First-principles data

DFT (r2SCAN) run on TaRhGaO6 (P42nm, No. 102) finished: maximum local spin magnetic moment μ_spin within a sphere = 0.47 μ_B, energy difference E_non-AM − E_AM between the most stable non-altermagnetic and altermagnetic orders = -6.6 meV per magnetic atom
r2SCAN+U run on CuTlLiF6 (C2/c, No. 15) finished: maximum local spin magnetic moment μ_spin within a sphere = 0.81 μ_B
DFT (r2SCAN) run on ZnPdCe (P-62m, No. 189) finished: maximum local spin magnetic moment μ_spin within a sphere = 0.95 μ_B
r2SCAN+U run on Cu2CoTi3P6O24 (P1, No. 1) finished: maximum local spin magnetic moment μ_spin within a sphere = 2.61 μ_B